First-principles data

| compound | space group | method | remark | net moment per formula unit [μB] |
|---|---|---|---|---|
| CaCu$_{2}$Si (calcium copper silicide) | P6$_{3}$/mmc | r2SCAN | - | 0.00 |
| BeSiTe$_{2}$ | R3m | r2SCAN+rVV10 | - | 0.00 |
| SmMoTe5 | P-1 | r2SCAN | 4f moments left out | 0.00 |
| V2Ni12P7 | P-6 | r2SCAN | - | 0.00 |
| TiCo3 | I4/mmm | PBEsol | - | 2.94 |
| HgMnF6 | C2/m | r2SCAN+D3(BJ) | another spin order may be lower | 3.00 |
| LaCuOSe | P4/nmm | r2SCANh | - | 0.00 |
| SiO$_{2}$ | C2/m | r2SCAN+U+rVV10 | - | 0.00 |